DFT results

Within PET-MAD-S 1.6 (machine-learned potential), Mg3ZnAl3Ge2 in P-62m is found to have a unit cell volume (Z = 1) of 160.4 Å³.